Computed values

compound, symmetry, theory, remark, result, expt.
Ta3Fe2Si, P-3m1, DFT (r2SCAN), -, largest atom-resolved magnetic moment 2.21 Bohr magnetons; saturation magnetic polarisation Js 0.00 T; unsigned degree of spin polarisation at EF 0.00 %; E(lowest non-FM order) − E(FM) -22 meV per magnetic atom, -
Ti8O13, C2/m, DFT (r2SCAN), the magnetic order is undecided, largest atom-resolved magnetic moment 0.26 Bohr magnetons; saturation magnetic polarisation Js 0.07 T; unsigned degree of spin polarisation at EF 28 %; E(lowest non-FM order) − E(FM) -1 meV per magnetic atom, -
Ag2Cu2O2(SeO3), P-1, r2SCAN+rVV10, -, largest atom-resolved magnetic moment 0.59 Bohr magnetons; saturation magnetic polarisation Js 0.00 T, -
CrO2, Pbcn, r2SCAN+rVV10, -, largest atom-resolved magnetic moment 1.86 Bohr magnetons; saturation magnetic polarisation Js 0.84 T; unsigned degree of spin polarisation at EF 100 %; E(lowest non-FM order) − E(FM) 62 meV per magnetic atom, CrO2 (P42/mnm): saturation magnetisation 0.647 T (298 K)